{"compound": "hexagonal Ba3Nb2O9Sr", "space_group": "P6_3/m, hexagonal", "method": "Boltzmann equation in r²SCAN", "mean width of the phonons, as a share of their frequency, in r2SCAN at 300 K [%]": 9.6}
{"compound": "Ca3Ta2O8", "space_group": "I41/a", "system": "temperature: 300", "method": "Boltzmann equation in r²SCAN", "mean width of the phonons, as a share of their frequency, in r2SCAN at 300 K [%]": 3.6, "share of the lattice thermal conductivity that is tunnelling between modes at 300 K by the Boltzmann equation in r2SCAN [%]": 36.29}